Calculated properties

1. BaZr<sub>0.7</sub>Si<sub>0.3</sub>(PO<sub>4</sub>)<sub>2</sub> (space group C2/m), chemically disordered alloy: r2SCAN mixing energy 13.1 meV/atom, interaction parameter 0.751 eV per shared site, density 3.87 g/cm³, volume above Vegard's law 0.2 %
2. AlMo4Te4Se4 (space group F-43m): r2SCAN nearest neighbours (Mo–Se) 2.48 Å, nearest neighbours (Al–Te) 2.55 Å
3. a-La–Si–Y–O–N (21.8 at.% La, 14.2 at.% Si, 3.6 at.% Y, 48.3 at.% O and 12.1 at.% N): a learned potential density 5.151 g/cm³, number density 66.250 atoms/nm³, mean coordination of the cations 5.876
4. La<sub>4</sub>Cu<sub>3</sub>O<sub>4</sub>Se<sub>4</sub> (space group I-42m): r2SCAN (remark: metallic, and in good metals electrons carry most of the heat) bulk over shear modulus 1.99, longitudinal sound speed 4.39 km/s, transverse sound speed 2.41 km/s, mean sound speed 2.69 km/s, Debye temperature 299 K, minimum lattice thermal conductivity 0.72 W/(m K)
5. Cu<sub>2</sub>MgO<sub>4</sub> (space group I4<sub>1</sub>/a): r2SCAN mean longitudinal polar phonon 40 meV
6. WMoCo6 (space group Pmm2): r2SCAN plasma frequency 2.68 eV, rms Fermi velocity 2.05 ×10⁵ m/s, resistivity times mean free path 16.1 ×10⁻¹⁶ Ω m², lowest plasma frequency 2.41 eV, highest plasma frequency 3.01 eV, resistivity times mean free path along best axis 13.1 ×10⁻¹⁶ Ω m²
7. BaCaO2 (space group Pnma, no. 62), vacancy on the oxygen sublattice (V(O)), 4c position, (x, y, z) = (0.16, 0.25, 0.75), growth chemical potentials minimizing the defect's E_form: r2SCAN with HSE06 band edges (remark: further charges may be stable) formation energy with Fermi level in mid gap -0.57 eV
8. Ca<sub>2</sub>MoO<sub>5</sub> (space group C2), at a pressure of 6 GPa: r2SCAN volume 14.0 Å³/atom